{"formula": "ordered KLi2P0.5Sb0.5", "sg": "Pmm2, No. 25", "xc": "HSE06", "density [g/cm³]": 2.186, "mean distance to the nearest neighbour [Å]": 2.734, "lattice constant a [Å]": 4.522, "lattice constant b [Å]": 6.798, "lattice constant c [Å]": 6.393, "mean distance from the P site to its 6 nearest neighbours [Å]": 2.567}
{"formula": "CMgY3", "sg": "Pm-3m, No. 221", "xc": "r2SCAN-L", "formation energy [eV per atom]": -0.32}